DFT results

At the r2SCAN level, ordered Mg0.5Zn0.5S0.5Se0.5 (space group No. 160) (at 1 GPa) shows a volumetric change of -1.561 %.
At the r2SCAN level, Pd2Ni4ZnCd5 (space group I4/mmm) (at 1.5 GPa) shows a volumetric change of -1.087 %.